We ran r²SCAN on NbV2Au2 [I4/mmm] and found that its V quadrupolar coupling magnitude is 0.700 MHz and its highest pure quadrupole resonance frequency of vanadium is 0.148 MHz.

We ran r²SCAN on Hf$_3$ZnAl$_2$ [P4/mmm] and found that its Al quadrupolar coupling magnitude is 9.03 MHz and its highest pure quadrupole resonance frequency of aluminum is 2.71 MHz.

When Zr$_2$CuAs [P2$_1$/m] is calculated with r²SCAN, the As quadrupolar coupling magnitude is 19.0 MHz and the highest pure quadrupole resonance frequency of arsenic is 10.5 MHz.

We ran r²SCAN on La3Zn3Ge2SbO14 [P321] and found that its Zn quadrupolar coupling magnitude is 20.6 MHz, its highest pure quadrupole resonance frequency of zinc is 6.11 MHz, its electric field gradient V$_{zz}$ at Ge is -4.25 ×10²¹ V/m², its germanium electric field gradient (EFG) asymmetry parameter is 0.00, its Ge quadrupolar coupling magnitude is 20.1 MHz and its highest pure quadrupole resonance frequency of germanium is 3.36 MHz.

We ran r2SCAN+rVV10 on Fr$_2$AuOH [P2$_1$/m] and found that its H quadrupolar coupling magnitude is 0.302 MHz and its highest pure quadrupole resonance frequency of hydrogen is 0.227 MHz.

We ran r²SCAN on TiZn$_2$Si [P4/mmm] and found that its Zn quadrupolar coupling magnitude is 12.6 MHz, its highest pure quadrupole resonance frequency of zinc is 3.39 MHz, its electric field gradient V$_{zz}$ at Si is 4.75 ×10²¹ V/m² and its silicon electric field gradient (EFG) asymmetry parameter is 0.00.

We ran r²SCAN on Ag$_2$InAsS$_4$ [P1] and found that its As quadrupolar coupling magnitude is 112 MHz and its highest pure quadrupole resonance frequency of arsenic is 56.3 MHz.

When HfVAl$_6$ [P4/mmm] is calculated with r²SCAN, the V quadrupolar coupling magnitude is 6.04 MHz and the highest pure quadrupole resonance frequency of vanadium is 1.29 MHz.

We ran r²SCAN on Y$_4$CoSe$_2$S [P2/m] and found that its S quadrupolar coupling magnitude is 2.40 MHz and its highest pure quadrupole resonance frequency of sulfur is 1.38 MHz.

When Sr$_2$Pd$_4$Sn$_3$Ge [P-4m2] is calculated with r²SCAN, the Ge quadrupolar coupling magnitude is 40.0 MHz and the highest pure quadrupole resonance frequency of germanium is 6.66 MHz.

We ran r2SCAN+rVV10 on BaSrVS$_4$ [P2$_1$/m] and found that its Sr quadrupolar coupling magnitude is 24.4 MHz, its highest pure quadrupole resonance frequency of strontium is 3.75 MHz, its electric field gradient V$_{zz}$ at V is -6.04 ×10²¹ V/m², its vanadium electric field gradient (EFG) asymmetry parameter is 0.18, its V quadrupolar coupling magnitude is 7.59 MHz and its highest pure quadrupole resonance frequency of vanadium is 1.62 MHz.

When ScCo$_2$NiB [P4/mmm] is calculated with r²SCAN, the Co quadrupolar coupling magnitude is 49.8 MHz, the highest pure quadrupole resonance frequency of cobalt is 10.7 MHz, the electric field gradient V$_{zz}$ at Ni is -0.23 ×10²¹ V/m², the nickel electric field gradient (EFG) asymmetry parameter is 0.00, the Ni quadrupolar coupling magnitude is 0.904 MHz and the highest pure quadrupole resonance frequency of nickel is 0.452 MHz.

When KNbS$_6$ [Cc] is calculated with r²SCAN, the Nb quadrupolar coupling magnitude is 26.1 MHz and the highest pure quadrupole resonance frequency of niobium is 4.18 MHz.

We ran r²SCAN on MgNi$_6$Ge$_6$ [P6/mmm] and found that its Ni quadrupolar coupling magnitude is 10.9 MHz and its highest pure quadrupole resonance frequency of nickel is 5.75 MHz.

When CoNiB [Fmmm] is calculated with r²SCAN, the Ni quadrupolar coupling magnitude is 16.1 MHz, the highest pure quadrupole resonance frequency of nickel is 8.47 MHz, the electric field gradient V$_{zz}$ at B is 0.75 ×10²¹ V/m², the boron electric field gradient (EFG) asymmetry parameter is 0.18, the B quadrupolar coupling magnitude is 0.734 MHz and the highest pure quadrupole resonance frequency of boron is 0.369 MHz.

We ran r2SCAN+rVV10 on RbCuCl$_2$ [R-3m] and found that its Cu quadrupolar coupling magnitude is 46.3 MHz, its highest pure quadrupole resonance frequency of copper is 23.1 MHz, its electric field gradient V$_{zz}$ at Cl is 9.96 ×10²¹ V/m², its chlorine electric field gradient (EFG) asymmetry parameter is 0.00, its Cl quadrupolar coupling magnitude is 19.7 MHz and its highest pure quadrupole resonance frequency of chlorine is 9.84 MHz.

When BaSrSn [Pnma] is calculated with r²SCAN, the Sr quadrupolar coupling magnitude is 13.4 MHz, the highest pure quadrupole resonance frequency of strontium is 2.22 MHz, the electric field gradient V$_{zz}$ at Sn is -1.52 ×10²¹ V/m² and the tin electric field gradient (EFG) asymmetry parameter is 0.90.

We ran r²SCAN on La$_2$Nb$_2$Ge$_2$N [I4/mmm] and found that its N quadrupolar coupling magnitude is 2.00 MHz and its highest pure quadrupole resonance frequency of nitrogen is 1.50 MHz.

When Ba4Re6O19 [I23] is calculated with r²SCAN, the Re quadrupolar coupling magnitude is 118 MHz and the highest pure quadrupole resonance frequency of rhenium is 32.0 MHz.

We ran r2SCAN+U on MgMn$_3$CrO$_8$ [C2/m] and found that its Cr quadrupolar coupling magnitude is 3.20 MHz and its highest pure quadrupole resonance frequency of chromium is 1.66 MHz.

We ran r2SCAN+rVV10 on InGaSeS [P3m1] and found that its Ga quadrupolar coupling magnitude is 27.4 MHz, its highest pure quadrupole resonance frequency of gallium is 13.7 MHz, its electric field gradient V$_{zz}$ at Se is 2.33 ×10²¹ V/m², its selenium electric field gradient (EFG) asymmetry parameter is 0.00, its electric field gradient V$_{zz}$ at S is -9.84 ×10²¹ V/m² and its sulfur electric field gradient (EFG) asymmetry parameter is 0.00.

We ran r²SCAN on La2Zn7Ge [P-4m2] and found that its Ge quadrupolar coupling magnitude is 38.7 MHz and its highest pure quadrupole resonance frequency of germanium is 6.44 MHz.

When KVHSe$_2$O$_7$ [P2$_1$/m] is calculated with r2SCAN+U, the V quadrupolar coupling magnitude is 9.94 MHz, the highest pure quadrupole resonance frequency of vanadium is 2.13 MHz, the electric field gradient V$_{zz}$ at H is 0.52 ×10²¹ V/m², the hydrogen electric field gradient (EFG) asymmetry parameter is 0.71, the H quadrupolar coupling magnitude is 0.036 MHz and the highest pure quadrupole resonance frequency of hydrogen is 0.033 MHz.

When CsRb$_2$KAu$_4$ [R-3m] is calculated with r²SCAN, the Rb quadrupolar coupling magnitude is 1.02 MHz, the highest pure quadrupole resonance frequency of rubidium is 0.512 MHz, the electric field gradient V$_{zz}$ at K is -0.124 ×10²¹ V/m², the potassium electric field gradient (EFG) asymmetry parameter is 0.00, the K quadrupolar coupling magnitude is 0.181 MHz and the highest pure quadrupole resonance frequency of potassium is 0.090 MHz.